DFT results

| Formula | Space group | Case | Functional | Volume [Å³/atom] |
|---|---|---|---|---|
| Ta2Zr2In2AlGa | P4mm | 1 + 1 superlattice | HSE06 hybrid DFT | 19.0 |
| Ge1 Si1 Sn2 | Cm | - | SOGGA | 29.0 |